{"compound": "orthorhombic Sr4Zn3Si", "space_group": "Pmm2", "method": "r2SCAN meta-GGA", "states at the Fermi level per eV per atom of its element (Sr 4d)": 0.67, "states at the Fermi level per eV per atom of its element (Zn 3d)": 0.006, "states at the Fermi level per eV per atom of its element (Si 3p)": 0.45}